Simulation summary

DFT-HSE06 predicts that TiHg2Cu3 [P-3m1] has a unit cell volume (6 atoms) of 92.78 Å³ and a volume per atom of 15.46 Å³. DFT-HSE06 predicts that SrAu2Zn2 [P4/nmm, tetragonal] has a unit cell volume (Z = 2) of 218.6 Å³. DFT (LDA) predicts that MnFeCl4 [C2/m] has a unit cell volume (Z = 2) of 235.7 Å³. DFT-PBE predicts that AgIn2Bi [P4/mmm, tetragonal] has a unit cell volume (4 atoms) of 105.6 Å³ and a volume per atom of 26.39 Å³.